Computed values

With r²SCAN with HSE06 band edges, we obtain for interstitial O in monazite-type BiPO4 (space group P21/c) (in the growth that favours it most) (remark: further charges may be stable) a formation energy with Fermi level at valence band top (charge +2) of 1.03 eV, a formation energy with Fermi level at valence band top (charge +1) of 2.08 eV, a formation energy with Fermi level at valence band top (charge 0) of 3.11 eV, a formation energy with Fermi level at valence band top (charge -1) of 6.22 eV and a formation energy with Fermi level at valence band top (charge -2) of 8.52 eV.

With DFT (r2SCAN), we obtain for TiCr₂Ir₃ (space group P4/mmm, No. 123) (remark: the magnetic order is undecided) a largest atomic moment of 2.79 μB, a magnetisation of 0.13 T and a size of the spin polarisation at Fermi level of 5 %.